HSE06 hybrid DFT gives Ag3 Bi1 Br2 Cl6 (space group #12) a calculated band gap E_g of 0.3 eV.
r2SCAN meta-GGA gives Ag2NiMn2S6 (space group C2/m) a logarithmic volume derivative of the magnetic moment of 0.23 and an incompressibility K of 34.7 GPa.
r2SCAN+rVV10 gives CsF(100) [Fm-3m] on top of TmNiSb(110) [F-43m], fit 3 a work of interfacial separation of 0.719 J/m^2, a smallest cross-interface atomic separation of 2.10 Å and a dipole-induced potential shift at the interface of -3.46 eV.
r2SCAN meta-GGA gives Fe1 Zr3 (space group #12) a Zr–Fe nearest-neighbor distance of 2.61 Å.